r2SCAN run on MgZn3C4O12 in R-3, no. 148, T/K = 600 finished: κ_ph ∥ a = 2.8 W/mK, phonon thermal conductivity along b = 2.8 W/mK, lattice thermal conductivity along the c axis = 2.7 W/mK
r2SCAN run on indium iridium oxide In2IrO6 in Pnnm, no. 58, T/K = 300 finished: κ_ph ∥ a = 4.3 W/mK, phonon thermal conductivity along b = 7.5 W/mK, lattice thermal conductivity along the c axis = 6.2 W/mK
r2SCAN run on strontium tantalum oxide SrTa2O6 in C2/m, no. 12, T/K = 600 finished: κ_L = 3.7 W/mK, isotopically pure κ_ph = 3.7 W/mK, phonon thermal conductivity for a grain size of 100 nm = 2.8 W/mK, lattice contribution to the thermal diffusivity = 1.4 mm²/s, heat capacity at constant volume (C_v) = 2.59 MJ/(m³ K), C_v-weighted anharmonic phonon linewidth as % of frequency = 3.9
r2SCAN run on K3VO8C in Cm, no. 8, T/K = 300 finished: κ_L = 0.93 W/mK, isotopically pure κ_ph = 0.93 W/mK, phonon thermal conductivity for a grain size of 100 nm = 0.82 W/mK, lattice contribution to the thermal diffusivity = 0.46 mm²/s, heat capacity at constant volume (C_v) = 2.04 MJ/(m³ K)
r2SCAN run on AlSrB3O7 in Cmme, no. 67, T/K = 300 finished: κ_L = 12 W/mK, isotopically pure κ_ph = 12 W/mK, phonon thermal conductivity for a grain size of 100 nm = 7.6 W/mK, lattice contribution to the thermal diffusivity = 4.7 mm²/s, heat capacity at constant volume (C_v) = 2.62 MJ/(m³ K), C_v-weighted anharmonic phonon linewidth as % of frequency = 1.1
r2SCAN run on RuSbO4 in P21/c, no. 14, T/K = 300 finished: κ_L = 41 W/mK, isotopically pure κ_ph = 42 W/mK, phonon thermal conductivity for a grain size of 100 nm = 20 W/mK, lattice contribution to the thermal diffusivity = 15 mm²/s, heat capacity at constant volume (C_v) = 2.69 MJ/(m³ K), C_v-weighted anharmonic phonon linewidth as % of frequency = 0.61
r2SCAN run on barium palladium molybdenum oxide BaPdMoO6 in P312, no. 149, T/K = 300 finished: κ_L = 3.4 W/mK, isotopically pure κ_ph = 3.4 W/mK, phonon thermal conductivity for a grain size of 100 nm = 2.8 W/mK, lattice contribution to the thermal diffusivity = 1.6 mm²/s, heat capacity at constant volume (C_v) = 2.10 MJ/(m³ K), C_v-weighted anharmonic phonon linewidth as % of frequency = 2.3
r²SCAN+rVV10 run on zinc indium gallium telluride ZnInGaTe4 in I-4, no. 82, T/K = 600 finished: κ_ph ∥ a = 1.9 W/mK, phonon thermal conductivity along b = 1.9 W/mK, lattice thermal conductivity along the c axis = 2.2 W/mK